Calculated properties

Ba2Au4Zn3Al [P-4m2]; DFT (r2SCAN); width of hyperbolic range: 0.00 eV; mean interband ε2 from 800 to 2500 nm: 42
Ni5GaBi [P4/mmm]; DFT (r2SCAN); width of hyperbolic range: 0.00 eV; mean interband ε2 from 800 to 2500 nm: 66
CaAl11 [I4_1/amd]; DFT (r2SCAN); width of hyperbolic range: 0.00 eV; mean interband ε2 from 800 to 2500 nm: 102
Y2Pt3AgSi4 [P-4m2]; DFT (r2SCAN); width of hyperbolic range: 0.00 eV; mean interband ε2 from 800 to 2500 nm: 24
Mg5Tl2 [Ibam]; DFT (r2SCAN); width of hyperbolic range: 0.00 eV; mean interband ε2 from 800 to 2500 nm: 45
Y2Zn3Ge [Fmmm]; DFT (r2SCAN); width of hyperbolic range: 0.00 eV; mean interband ε2 from 800 to 2500 nm: 26
NbNi2Zn2 [Cmmm]; DFT (r2SCAN); width of hyperbolic range: 0.00 eV; mean interband ε2 from 800 to 2500 nm: 47
ZrNiAl2 [Pnma]; DFT (r2SCAN); width of hyperbolic range: 0.00 eV; mean interband ε2 from 800 to 2500 nm: 41
LaMg3Cu [P2_1/m]; DFT (r2SCAN); width of hyperbolic range: 0.00 eV; mean interband ε2 from 800 to 2500 nm: 54
AgAl6 [R-3]; DFT (r2SCAN); width of hyperbolic range: 0.00 eV; mean interband ε2 from 800 to 2500 nm: 86
Sc6Ag5Zn [Cmmm]; DFT (r2SCAN); width of hyperbolic range: 0.00 eV; mean interband ε2 from 800 to 2500 nm: 18
MnNi9Si2 [P4/mmm]; DFT (r2SCAN); width of hyperbolic range: 0.00 eV; mean interband ε2 from 800 to 2500 nm: 55